Sn₃InPt₄La₂ in P4̄m2 / r2SCAN meta-GGA / electronic density of states N(EF) with SO coupling 0.52 per eV per atom
Zn9In3Ga2 in Immm / r2SCAN meta-GGA / partial DOS of Zn 3d states at EF per eV and Zn atom 0.009 / partial DOS of In 5s states at EF per eV and In atom 0.12 / partial DOS of In 5p states at EF per eV and In atom 0.36 / partial DOS of Ga 4s states at EF per eV and Ga atom 0.064 / partial DOS of Ga 4p states at EF per eV and Ga atom 0.46
Sn₄IrMg in I4/mcm / r2SCAN meta-GGA / incompressibility 73 GPa
Hf2WIn in P4/mmm / DFT (PBEsol) / formation energy from the elements -0.15 eV/atom
In₂Se₂S in I4₁md, Ho incorporated on the In sublattice / r²SCAN+rVV10 with HSE06 band edges / zero-phonon line energy E_ZPL for capture of a hole by the defect with charge -2 1.79 eV / Franck–Condon shift for hole capture at charge -2 0.64 eV / avg. phonon energy (h⁺ capture at q = -2) 14 meV / lower bound to the Huang-Rhys S factor for hole capture at a centre in charge state -2 44.7 / crossing-point barrier for nonradiative multiphonon hole capture by the center in charge state -2 0.51 eV / luminescence peak if a centre of charge -2 captures a hole radiatively 1.15 eV
zinc-blende gallium arsenide in F4̄3m, B incorporated on the Ga sublattice next to In incorporated on the Ga sublattice / HSE06 hybrid DFT / association energy for Fermi level at the valence band maximum (isolated defects minus complex) 0.05 eV / association energy for Fermi level in the middle of the gap (isolated defects minus complex) 0.05 eV / association energy for Fermi level at the conduction band minimum (isolated defects minus complex) 0.05 eV / association energy for neutral pair from neutral constituents (isolated defects minus complex) 0.05 eV
Na4Sn2Se3STe2 in P1 / r2SCAN meta-GGA / formation energy from the elements -0.84 eV/atom
Hg₄MgS₅ in I4̄m2 / r²SCAN+rVV10 and r²SCAN / wavenumber ν̃ of the most intense IR line 182 1/cm / intensity of the strongest IR band 2037 km/mol / total infrared intensity 4181 km/mol / highest polar LO phonon frequency 368 1/cm
SnGa₃Pt₂Ca₂ in Cm / r2SCAN meta-GGA / reflectivity at 450 nm 50 % / reflectivity at 550 nm 51 % / reflectivity at 633 nm 51 % / reflectivity at 650 nm 52 %
KB₆ (potassium hexaboride) in Pm3̄m / r2SCAN meta-GGA / elastic shear modulus 113 GPa / modulus of elasticity 266 GPa
Al₁₀Ru₂La in Cmcm / r2SCAN meta-GGA / magnitude of the Ru quadrupole coupling constant 30.6 MHz / highest-frequency Ru NQR line 8.82 MHz
Ga₄Zn₂Zr₃ in C2/m / r2SCAN meta-GGA / N(EF) 0.26 per eV per atom
W6Mo2Cr in Fmmm / r2SCAN meta-GGA / ⟨ε2^inter⟩ (800–2500 nm) 26
Sn₂PdIrLa in P4/nmm / r2SCAN meta-GGA / ρ × λ (worst axis) 21.7 ×10⁻¹⁶ Ω m²
ZnGa2SnN4 in Pmn21 / r2SCAN meta-GGA / incompressibility 173 GPa
CuMnYGe₂ in I4̄m2 / r2SCAN meta-GGA / ⟨V_Bader⟩(Y) 16.0 Å³ / ⟨V_Bader⟩(Mn) 13.5 Å³ / ⟨V_Bader⟩(Cu) 14.8 Å³ / ⟨V_Bader⟩(Ge) 21.4 Å³